{"compound": "KNa2IrN2", "space_group": "Pnnm", "method": "r2SCAN with spin–orbit coupling", "VB spin splitting [meV]": 0.00, "valence-band spin-splitting strength αv [eV Å]": 0.00, "spin-splitting energy ΔE (CB) [meV]": 0.00, "CB spin-splitting coefficient α [eV Å]": 0.00}
{"compound": "Cs3TlO2", "space_group": "Pmmn", "method": "r2SCAN with spin–orbit coupling", "VB spin splitting [meV]": 0.00, "valence-band spin-splitting strength αv [eV Å]": 0.00, "spin-splitting energy ΔE (CB) [meV]": 0.00, "CB spin-splitting coefficient α [eV Å]": 0.00}
{"compound": "RaHgO2", "space_group": "R-3m", "method": "r2SCAN with spin–orbit coupling", "VB spin splitting [meV]": 0.00, "valence-band spin-splitting strength αv [eV Å]": 0.00, "spin-splitting energy ΔE (CB) [meV]": 0.00, "CB spin-splitting coefficient α [eV Å]": 0.00}
{"compound": "KNa2AlH6", "space_group": "R3", "method": "r2SCAN with spin–orbit coupling", "VB spin splitting [meV]": 4, "spin-splitting energy ΔE (CB) [meV]": 0.00}
{"compound": "ordered Cs0.5Rb0.5SnSb", "space_group": "P3m1", "method": "r2SCAN with spin–orbit coupling", "VB spin splitting [meV]": 130, "spin-splitting energy ΔE (CB) [meV]": 33, "CB spin-splitting coefficient α [eV Å]": 1.0}
{"compound": "Cd1 O4 Rb2 Th1", "space_group": "P2/m", "method": "r2SCAN with spin–orbit coupling", "VB spin splitting [meV]": 0.00, "valence-band spin-splitting strength αv [eV Å]": 0.00, "spin-splitting energy ΔE (CB) [meV]": 0.00, "CB spin-splitting coefficient α [eV Å]": 0.00}
{"compound": "LiLaW2O8 (lithium lanthanum tungstate)", "space_group": "P-1", "method": "r2SCAN with spin–orbit coupling", "VB spin splitting [meV]": 0.00, "valence-band spin-splitting strength αv [eV Å]": 0.00, "spin-splitting energy ΔE (CB) [meV]": 0.00, "CB spin-splitting coefficient α [eV Å]": 0.00}
{"compound": "Ag1 Cs1 H2", "space_group": "I-42d", "method": "r2SCAN with spin–orbit coupling", "VB spin splitting [meV]": 0.00, "spin-splitting energy ΔE (CB) [meV]": 0.00}
{"compound": "Al2 O8 Pb1 Ti2", "space_group": "P-3", "method": "r2SCAN with spin–orbit coupling", "VB spin splitting [meV]": 0.00, "valence-band spin-splitting strength αv [eV Å]": 0.00, "spin-splitting energy ΔE (CB) [meV]": 0.00, "CB spin-splitting coefficient α [eV Å]": 0.00}
{"compound": "glaserite-type K3LuV2O8", "method": "r2SCAN with spin–orbit coupling", "VB spin splitting [meV]": 0.00, "valence-band spin-splitting strength αv [eV Å]": 0.00, "spin-splitting energy ΔE (CB) [meV]": 0.00, "CB spin-splitting coefficient α [eV Å]": 0.00}
{"compound": "Fr2AsOF5", "space_group": "I4mm", "method": "r2SCAN with spin–orbit coupling", "VB spin splitting [meV]": 2, "valence-band spin-splitting strength αv [eV Å]": 0.07, "spin-splitting energy ΔE (CB) [meV]": 0.00}
{"compound": "Re6 S11 Sr2", "space_group": "R-3c", "method": "r2SCAN with spin–orbit coupling", "VB spin splitting [meV]": 0.00, "valence-band spin-splitting strength αv [eV Å]": 0.00, "spin-splitting energy ΔE (CB) [meV]": 0.00, "CB spin-splitting coefficient α [eV Å]": 0.00}
{"compound": "Ba2 P4 Rb4 Sn1", "space_group": "Cc", "method": "r2SCAN with spin–orbit coupling", "VB spin splitting [meV]": 0.00, "spin-splitting energy ΔE (CB) [meV]": 0.00}
{"compound": "Co1 O6 Sr3 Y1", "space_group": "R-3c", "method": "r2SCAN with spin–orbit coupling", "VB spin splitting [meV]": 0.00, "valence-band spin-splitting strength αv [eV Å]": 0.00, "spin-splitting energy ΔE (CB) [meV]": 0.00, "CB spin-splitting coefficient α [eV Å]": 0.00}
{"compound": "Rb2Ag2ThTe4", "space_group": "C2/m", "method": "r2SCAN with spin–orbit coupling", "VB spin splitting [meV]": 0.00, "valence-band spin-splitting strength αv [eV Å]": 0.00, "spin-splitting energy ΔE (CB) [meV]": 0.00, "CB spin-splitting coefficient α [eV Å]": 0.00}
{"compound": "C34H22N2S6", "space_group": "P-1", "method": "r2SCAN with spin–orbit coupling", "VB spin splitting [meV]": 0.00, "valence-band spin-splitting strength αv [eV Å]": 0.00, "spin-splitting energy ΔE (CB) [meV]": 0.00, "CB spin-splitting coefficient α [eV Å]": 0.00}
{"compound": "matlockite-type barium hydride bromide", "method": "r2SCAN with spin–orbit coupling", "VB spin splitting [meV]": 0.00, "valence-band spin-splitting strength αv [eV Å]": 0.00, "spin-splitting energy ΔE (CB) [meV]": 0.00, "CB spin-splitting coefficient α [eV Å]": 0.00}
{"compound": "RbCaBrCl2", "space_group": "P4mm", "method": "r2SCAN with spin–orbit coupling", "VB spin splitting [meV]": 0.00, "spin-splitting energy ΔE (CB) [meV]": 0.00}
{"compound": "RbH5P2O8", "space_group": "C2/c", "method": "r2SCAN with spin–orbit coupling", "VB spin splitting [meV]": 0.00, "valence-band spin-splitting strength αv [eV Å]": 0.00, "spin-splitting energy ΔE (CB) [meV]": 0.00, "CB spin-splitting coefficient α [eV Å]": 0.00}
{"compound": "Ca6 N2 Te3", "space_group": "R-3c", "method": "r2SCAN with spin–orbit coupling", "VB spin splitting [meV]": 0.00, "valence-band spin-splitting strength αv [eV Å]": 0.00, "spin-splitting energy ΔE (CB) [meV]": 0.00, "CB spin-splitting coefficient α [eV Å]": 0.00}
{"compound": "Na3 Pa1 S4", "space_group": "P2/c", "method": "r2SCAN with spin–orbit coupling", "VB spin splitting [meV]": 0.00, "valence-band spin-splitting strength αv [eV Å]": 0.00, "spin-splitting energy ΔE (CB) [meV]": 0.00, "CB spin-splitting coefficient α [eV Å]": 0.00}
{"compound": "Al1 Ca2 O6 Ta1", "space_group": "P4mm", "method": "r2SCAN with spin–orbit coupling", "VB spin splitting [meV]": 0.00, "spin-splitting energy ΔE (CB) [meV]": 0.00}
{"compound": "As1 Ce1 N2 Pa1", "space_group": "I4mm", "method": "r2SCAN with spin–orbit coupling", "VB spin splitting [meV]": 0.00, "valence-band spin-splitting strength αv [eV Å]": 0.20, "spin-splitting energy ΔE (CB) [meV]": 90}
{"compound": "Cs1 H8 N4 Y1", "space_group": "C2/c", "method": "r2SCAN with spin–orbit coupling", "VB spin splitting [meV]": 0.00, "valence-band spin-splitting strength αv [eV Å]": 0.00, "spin-splitting energy ΔE (CB) [meV]": 0.00, "CB spin-splitting coefficient α [eV Å]": 0.00}